Simulation summary

Ca3WO6 (R-3), self-trapped electron polaron by r2SCAN meta-GGA → trapping energy 0.63 eV, level below conduction band 1.57 eV, distortion energy 0.94 eV
Cd2GeSiAs4 (I-4), hole trapped by its own lattice distortion by r²SCAN+rVV10 (remark: no self-trapped carrier was found) → trapping energy 0.00 eV
Al2SiTe (I-42d), hole trapped by its own lattice distortion by r²SCAN+rVV10 (remark: no self-trapped carrier was found) → trapping energy 0.00 eV
C6H7N3O3 (P212121), hole trapped by its own lattice distortion by r²SCAN+rVV10 → trapping energy 0.30 eV, level above valence band 1.13 eV, distortion energy 0.83 eV, hopping barrier 0.18 eV
Cd2BeO3 (Cmc21), hole trapped by its own lattice distortion by r2SCAN meta-GGA → trapping energy 0.08 eV, level above valence band 0.61 eV, distortion energy 0.53 eV
cristobalite-like GeSe2 (I-42d), hole trapped by its own lattice distortion by r²SCAN+rVV10 (remark: no self-trapped carrier was found) → trapping energy 0.00 eV
BaSbO2Cl (Cmcm), self-trapped electron by r2SCAN meta-GGA → trapping energy 0.28 eV, level below conduction band 1.79 eV, distortion energy 1.51 eV, hopping barrier 0.11 eV
SrAl4O7 (C2/c), hole trapped by its own lattice distortion by r2SCAN meta-GGA → trapping energy 0.90 eV, level above valence band 2.41 eV, distortion energy 1.51 eV
GeSb4S7 (P21/m), self-trapped electron polaron by r²SCAN+rVV10 (remark: no self-trapped carrier was found) → trapping energy 0.00 eV
ZnBe3Se4 (P-43m), self-trapped hole by r2SCAN meta-GGA (remark: no self-trapped carrier was found) → trapping energy 0.00 eV
Cu2Ga2Te3S (C2), hole trapped by its own lattice distortion by r²SCAN+rVV10 (remark: no self-trapped carrier was found) → trapping energy 0.00 eV
LiTaO3 (Pnma), self-trapped electron polaron by r2SCAN meta-GGA (remark: no self-trapped carrier was found) → trapping energy 0.00 eV
beta-MgMoO4 (C2/m), self-trapped electron by r2SCAN meta-GGA → trapping energy 0.89 eV, level below conduction band 2.04 eV, distortion energy 1.15 eV, hopping barrier 0.42 eV